## Rb3K5H8 in #166
DFT (r2SCAN) results
unit cell volume (hexagonal axes): 1166 Å³
number of atoms in the cell: 48
volume per atom: 24.30 Å³